Calculated properties

| crystal | symmetry | system | method | remark | Seebeck coefficient at 600 K (doping 1e+18 per cm³) [μV/K] | Seebeck coefficient at 600 K (doping 1e+19 per cm³) [μV/K] | Seebeck coefficient at 600 K (doping 1e+20 per cm³) [μV/K] |
|---|---|---|---|---|---|---|---|
| Ba2 Bi1 S5 Sb1 | No. 36 | p-type carriers | r2SCAN+SOC | The undoped crystal's own electrons and holes change the coefficient by 10 μV/K or more up to 10²⁰ per cm³ at 300 K, up to 10²⁰ at 600 K and up to 10²⁰ at 900 K, and the second set's often at heavier doping and lower temperature too. Those values hang on the gap, and on giving electrons and holes the same relaxation time. r2SCAN can close a real gap. HSE06 gives these bands a gap of 0.22 eV | 27 | 39 | 112 |